Calculated properties

Q: What does r2SCAN+U give for Sr2Cr2O7 [C2/m]?
A: The mean atomic spin moment of chromium including its induced spin density is 1 Bohr magnetons.

Q: What does HSE06 hybrid DFT give for MgMo2Si2 [P4/mbm]?
A: The frequency of the lowest Γ-point optical mode (negative values denote imaginary frequencies) is 163.1 1/cm.